Simulation summary

formula, space group, case, functional, result
Br₆K₂Pt, No. 128, +1.5% biaxial strain in the (001) plane, GGA-PBEsol, lattice strain perpendicular to the (001) planes -1.556 %
Au₂IrLa₃, No. 12, -, r²SCAN, La 5d projected DOS at the Fermi level (states/eV per La atom) 0.60; La 4f projected DOS at the Fermi level (states/eV per La atom) 0.076; Ir 5d projected DOS at the Fermi level (states/eV per Ir atom) 0.080; Au 5d projected DOS at the Fermi level (states/eV per Au atom) 0.028